First-principles data

crystal; space group; theory; remark; magnetic moment per formula unit [μB]
clinopyroxene ZnSiO3; C2/c; DFT (r2SCAN); -; 0.00
P2Se6Zr; #146; optB86b-vdW; -; 0.00
GeNa2P6Si3; #5; hybrid DFT (HSE06); -; 0.00
Cl2SV; #44; r2SCAN+U+rVV10; -; 0.00
Ba16GeHf3O48Ti12; #107; hybrid DFT (HSE06); -; 0.00
intermetallic TaMn2Pt9; #123; DFT (r2SCAN); -; 9.83
CdGeSeSn3Te4; #156; r2SCANh; -; 0.00
Ag8HgCd15Al8S32; I-4; r2SCANh; -; 0.00
Zr4Os5Si3; Amm2; DFT (PBE); -; 0.00
NiMn2Cl6; P2/m; r2SCAN+U; the magnetic order is undecided; 10.00
intermetallic MgHg2; #139; DFT (PBEsol); -; 0.00
intermetallic Pd5InAl2; #65; DFT (r2SCAN); -; 0.00